DFT results

Formula; Symmetry; System; Theory; Polar optical phonon scattering rate of holes in the pure crystal at 600 K [per ps]; p-type Seebeck coefficient S (10¹⁹ cm⁻³, 600 K, AMSET) [μV/K]
AuAsTe; C2/c; temperature: 600, bands: hse06, carriers: holes, doping: 19; AMSET without the carriers' screening of phonons (r²SCAN's bands fitted to HSE06's, with spin-orbit coupling); 8.6; 418